DFT results

1. Mg2PbSiSb4 (I-4), -0.8% (001) biaxial strain: DFT (r2SCAN) strain component in the direction normal to (001) 0.963 %
2. chalcopyrite-type zinc tin antimonide, +3.6% (001) biaxial strain: DFT (r2SCAN) strain component in the direction normal to (001) -3.495 %
3. ordered Mg0.5Zn0.5O (P4/nmm), -1% (001) biaxial strain: DFT (r2SCAN) strain component in the direction normal to (001) 0.934 %
4. β-PbO2 (P42/mnm), +1% biaxial strain in the (001) plane: DFT (r2SCAN) strain component in the direction normal to (001) -0.849 %
5. ordered Hf0.5Ti0.5Ir2Zn (I-4m2), +1.6% (001) biaxial strain: DFT (r2SCAN) strain component in the direction normal to (001) -2.010 %
6. TaAg8 (I4/mmm), +1.6% (001) biaxial strain: DFT-PBEsol strain component in the direction normal to (001) -2.762 %